Simulation summary

* CdHgSe2 (P-4m2): PBEsol cell volume V 114.5 Å³, number of formula units Z 1